{"formula": "Au12La", "sg": "I4/mmm, No. 139", "xc": "r2SCAN", "bulk modulus B_0 [GPa]": 129}
{"formula": "NaSbP2S6", "sg": "P21", "xc": "r2SCAN", "bulk modulus B_0 [GPa]": 17}
{"formula": "In3Ga2P3Sb2", "sg": "R3m", "xc": "PET-OMat-S+D3(BJ) (machine-learned potential)", "bulk modulus B_0 [GPa]": 53}
{"formula": "CoMg2O4", "sg": "P4122, No. 91", "xc": "r2SCAN+U", "bulk modulus B_0 [GPa]": 168}
{"formula": "Na3BiTe3", "sg": "P213", "xc": "r2SCAN+rVV10", "bulk modulus B_0 [GPa]": 18}
{"formula": "In3Mg2", "sg": "R-3m, No. 166", "xc": "PBEsol", "bulk modulus B_0 [GPa]": 45}
{"formula": "Ba2HgO6Te", "sg": "Fm-3m, No. 225", "xc": "r2SCAN+rVV10", "bulk modulus B_0 [GPa]": 126}
{"formula": "GaGe3Ni4", "sg": "Cm, No. 8", "xc": "r2SCAN", "bulk modulus B_0 [GPa]": 154}
{"formula": "Ge4La2MnPd3", "sg": "P-4m2, No. 115", "xc": "r2SCAN", "bulk modulus B_0 [GPa]": 106}
{"formula": "CaLaSi2", "sg": "Cmcm, No. 63", "xc": "MACE-MPA-0 (machine-learned potential)", "bulk modulus B_0 [GPa]": 56}
{"formula": "CoNaP2V", "sg": "I-4m2, No. 119", "xc": "MACE-MPA-0 (machine-learned potential)", "bulk modulus B_0 [GPa]": 58}
{"formula": "MnRh5", "sg": "Cmmm, No. 65", "xc": "r2SCAN", "bulk modulus B_0 [GPa]": 230}
{"formula": "B2CeRu", "sg": "Pnma, No. 62", "xc": "r2SCAN", "bulk modulus B_0 [GPa]": 190}
{"formula": "Cu5PdNi2", "sg": "I4/mmm", "xc": "r2SCAN", "bulk modulus B_0 [GPa]": 181}
{"formula": "ordered InP0.8As0.2", "sg": "I-4m2, No. 119", "xc": "LDA", "bulk modulus B_0 [GPa]": 68}
{"formula": "SrRhCuSi2", "sg": "I-4m2", "xc": "r2SCAN", "bulk modulus B_0 [GPa]": 94}